r²SCAN+rVV10 shifted to the HSE06 gap run on Na4Ge2Te5 (space group P-1) finished: theoretical E_onset − E_g = 0.24 eV, direct absorption edge (α = 10 μm⁻¹) = 2.21 eV, direct absorption coefficient at 589 nm = 6.5 per μm, ideal solar cell efficiency η (thickness L = 0.5 μm, direct absorption) = 21.4 %